Computed values

ZrReOs [Cmcm] / r²SCAN / cell volume (24 atoms): 408.7 Å³ / volume per atom: 17.03 Å³
BaInGeH [P3m1] / vdW-DF-C09 / unit cell volume (Z = 1): 93.17 Å³
Zr₂TiS₆ [C2/m] / r²SCAN+rVV10 / unit cell volume: 391.0 Å³ / number of formula units Z: 2 / volume per atom: 21.72 Å³
KCu₄AsS₄ [P2₁] / r²SCAN+D4 / cell volume V (Z = 2): 379.6 Å³
MgPb₂ZnTe₄ [Pmm2] / WC / volume of the conventional unit cell: 300.5 Å³ / number of formula units Z: 1 / volume per atom: 37.56 Å³
La17Al4Si9N33 [F-43m] / r²SCAN / volume of the conventional unit cell (Z = 4): 3654 Å³
Ni₃AgCu₂Au₂ [R3m] / MACE-MPA-0 (machine-learned potential) / unit cell volume (hexagonal axes, Z = 3): 334.5 Å³
U₃Al₂Si₃ [I4cm] / r²SCAN / volume of the conventional unit cell: 662.7 Å³ / number of atoms in the cell: 32